Simulation summary

orthorhombic MnV<sub>2</sub>O<sub>5</sub> [Cmcm]; HSE06; sizes of the largest moments within atomic spheres (Mn) 3.99 μB; sizes of the largest moments within atomic spheres (V) 0.84 μB
GaCrCl2F [P4/mmm]; r2SCAN + spin-orbit coupling; magnetic anisotropy constant -0.65 MJ/m³; magnetic anisotropy energy -0.41 meV per magnetic atom